Simulation summary

1. F interstitial at the interface between TiN(111) and 4H-SiC(0001), areal density 3.05 × 10¹⁴ cm⁻²: HSE06 (remark: the contact is strongly strained; an idealized interface; the same calculation in r2SCAN failed its lab check on Si and Ge) relative energy of the interstitial in the interior of 4H-SiC (main interface site = 0) 1.98 eV, energy of an interstitial at the interface relative to the main interface site 0.00 eV, interstitial site energy in the bulk-like region of TiN, referenced to the main interfacial site 1.38 eV
2. hydrogen on an interstitial interface site of a NiSi(100) film on Si(111), areal density 1.3 × 10¹⁴ cm⁻²: r2SCAN (remark: the contact is strongly strained; an idealized interface; this method failed its lab check) energy of the interstitial configuration in the interior of silicon, measured from the primary interface site 1.26 eV, energy of an interstitial at the interface relative to the main interface site 0.00 eV, energy difference ΔE (substitutional site in the 2nd Si atomic plane minus main interfacial site) -0.07 eV, interstitial site energy in the bulk-like region of NiSi, referenced to the main interfacial site 0.54 eV